Calculations on ZB gallium monoarsenide (+3% uniaxial strain parallel to [001]) with PBEsol yield a lowest Γ-point phonon frequency excluding acoustic modes (imaginary reported as negative) of 263.0 cm^-1, an orientation-averaged phonon thermal conductivity at 300 K of 34.71 W m-1 K-1, an in-plane (⊥ c) lattice thermal conductivity at 300 K of 34.07 W m-1 K-1, a κL along the c axis at 300 K of 35.98 W m-1 K-1 and a direction-averaged lattice contribution to the thermal conductivity at 300 K with every element isotopically pure of 35.40 W m-1 K-1. As measured, unstrained GaAs (F-43m) has a thermal conductivity of 0.46 W/(cm K) (300 K) and a thermal conductivity of 0.46 W/(cm K) (high resistivity).
Calculations on AuAg2In (P-6m2) with PET-OMat-S (machine-learned potential) yield a lowest Γ-point phonon frequency excluding acoustic modes (imaginary reported as negative) of 50.85 cm^-1.